DFT results

compound, space group, functional, electronic heat capacity coefficient [mJ/(mol K²)]
Y5Pd4In, "P4/mmm, tetragonal", PBEsol+DMFT, 13.83